Calculations on an isolated Au solute atom in Nb3B3C in No. 63 with r2SCAN (remark: it replaces Nb) yield a heat of solution at saturation of 3.08 eV and a change of volume of 1.9 Å³ per solute atom.
Calculations on a dilute Ga solute in V3Te4 in C2/m with r2SCAN (remark: it replaces V) yield a heat of solution at saturation of 0.57 eV and a change of volume of 9.0 Å³ per solute atom.
With r2SCAN, we obtain for an isolated Al solute atom in Hf2Ag in No. 139 (remark: it replaces Ag) a heat of solution at saturation of 0.40 eV and a change of volume of 0.4 Å³ per solute atom.
Calculations on an isolated Mn solute atom in YCuAl in No. 189 with r2SCAN (remark: it replaces Al) yield a heat of solution at saturation of 0.14 eV, a change of volume of 1.8 Å³ per solute atom and a solute moment of 4.0 μB.
Calculations on dilute substitutional oxygen on the carbon site in trigonal V6C5 with r2SCAN yield a heat of solution at saturation of 1.02 eV and a change of volume of -0.3 Å³ per solute atom.
With r2SCAN, we obtain for an isolated Ti solute atom in B2 nickel monoaluminide (remark: it replaces Al) a heat of solution at saturation of 0.19 eV and a change of volume of 3.5 Å³ per solute atom.
Calculations on an isolated Sr solute atom in Ti3P-type Nb3Si with r2SCAN (remark: it replaces Nb) yield a heat of solution at saturation of 4.00 eV and a change of volume of 12.8 Å³ per solute atom.
Calculations on an isolated Au solute atom in SrRh2Ga2 in No. 70 with r2SCAN (remark: it replaces Rh) yield a heat of solution at saturation of 0.63 eV and a change of volume of 5.3 Å³ per solute atom.
With r2SCAN, we obtain for an isolated Ir solute atom in Ce2PtIn8 in No. 123 (remark: it replaces Pt) a heat of solution at saturation of -0.07 eV and a change of volume of -2.3 Å³ per solute atom.
Calculations on a dilute Mo solute in CoPt3 in Pm-3m with r2SCAN (remark: it replaces Co) yield a heat of solution at saturation of 0.07 eV, a change of volume of 3.4 Å³ per solute atom and a solute moment of 0.1 μB.
With r2SCAN, we obtain for an isolated V solute atom in chromium aluminum carbide MAX phase (remark: it replaces Cr) a heat of solution at saturation of 0.43 eV, a change of volume of 1.3 Å³ per solute atom and a solute moment of 0.3 μB.
With r2SCAN, we obtain for dilute substitutional boron on the germanium site in EuZn2Ge2 in No. 129 a heat of solution at saturation of 1.66 eV and a change of volume of -17.0 Å³ per solute atom.
Calculations on an isolated La solute atom in BaRu2Ge2 in No. 70 with r2SCAN (remark: it replaces Ba) yield a heat of solution at saturation of 0.53 eV and a change of volume of -6.3 Å³ per solute atom.
Calculations on a dilute Ti solute in Y5Si4 in Pnma with r2SCAN (remark: it replaces Y) yield a heat of solution at saturation of 0.23 eV, a change of volume of -12.8 Å³ per solute atom and a solute moment of 1.5 μB.
With r2SCAN+rVV10, we obtain for an isolated Cu solute atom in merenskyite (palladium ditelluride) (remark: it replaces Pd) a heat of solution at saturation of 0.13 eV and a change of volume of -5.2 Å³ per solute atom.
With r2SCAN, we obtain for an isolated Sn solute atom in L12 CrPt3 in No. 221 (remark: it replaces Cr) a heat of solution at saturation of 0.29 eV and a change of volume of 6.4 Å³ per solute atom.